DFT results

InO6Ra2Zr (Fm-3m) by HSE -> computed single-spin-channel band gap 6.21 eV
Cu2MnSe2SnTe2 (C2) by r²SCAN+rVV10 -> main component V_zz of the EFG tensor at Se 24.8 ×10²¹ V/m², EFG asymmetry (Se) 0.05